Calculated properties

Mo2Sr5N7 in P-1, no. 2 was studied in r2SCAN+rVV10, where its net magnetic moment equals 0.00 μB/formula unit. Ru3Ge4As3 in R-3m was studied in r2SCAN, where its net magnetic moment equals 0.00 μB/formula unit. Within r2SCAN+rVV10, cubic inverse perovskite SnBa3N is found to have a net magnetic moment of 0.00 μB/formula unit. Within r2SCAN+rVV10, Ga3CuAs2Se2 in P-4m2, no. 115 is found to have a net magnetic moment of 0.00 μB/formula unit. Within LDA, InFe in P4/mmm, no. 123 (remark: other calculations of this phase find no net moment) is found to have a net magnetic moment of 1.79 μB/formula unit. Within SCAN, Sc2MnNi2 in Immm (remark: not the ground state) is found to have a net magnetic moment of 3.96 μB/formula unit. Ni3FeMn2 in P4/mmm, no. 123 was studied in PBEsol+SOC (remark: another spin order may be lower), where its net magnetic moment equals 6.48 μB/formula unit. Within r2SCAN+rVV10, GeSb6 in R-3m, no. 166 is found to have a net magnetic moment of 0.00 μB/formula unit. CaLaCu in P21/m was studied in r2SCAN, where its net magnetic moment equals 0.58 μB/formula unit. YBaCl5 in C2/c, no. 15 was studied in r2SCAN, where its net magnetic moment equals 0.00 μB/formula unit. MoVNbHfO8 in Pmmm, no. 47 was studied in r2SCAN (remark: another spin order may be lower), where its net magnetic moment equals 3.96 μB/formula unit. inverse Heusler GaNiFe2 was studied in r2SCAN, where its net magnetic moment equals 5.31 μB/formula unit. Within revPBE, NiCoPt2 in I-4m2, no. 119 (remark: another spin order may be lower) is found to have a net magnetic moment of 3.23 μB/formula unit. Within r2SCAN, Zn2CuFe in R-3m, no. 166 is found to have a net magnetic moment of 0.00 μB/formula unit. Within r2SCAN0, Rb2KCrI6 in P-3m1 (remark: another spin order may be lower) is found to have a net magnetic moment of 3.0 μB/formula unit. phosphorus oxyfluoride (POF3) in P-3m1, no. 164 was studied in r2SCAN+rVV10, where its net magnetic moment equals 0.00 μB/formula unit. Ga2La2As in R-3m, no. 166 was studied in r2SCAN+rVV10, where its net magnetic moment equals 0.00 μB/formula unit. In31HgO48 in P-1, no. 2 was studied in r2SCAN (remark: the magnetic order is undecided), where its net magnetic moment equals 1.00 μB/formula unit. Within r2SCAN+rVV10, Y5Pb3 in P63/mcm (remark: the magnetic order is undecided) is found to have a net magnetic moment of 0.3 μB/formula unit. TaVSe5 in P2/m was studied in SCAN (remark: another spin order may be lower), where its net magnetic moment equals 0.68 μB/formula unit. Within r2SCAN, Th2As2O in P2_1/c, no. 14 is found to have a net magnetic moment of 0.00 μB/formula unit. Within r2SCAN, ThCeN2Te in Cmmm, no. 65 is found to have a net magnetic moment of 0.00 μB/formula unit. NiAuSb4 in P21/c was studied in r2SCAN, where its net magnetic moment equals 0.00 μB/formula unit. Within AM05, awaruite (FeNi3) is found to have a net magnetic moment of 4.66 μB/formula unit.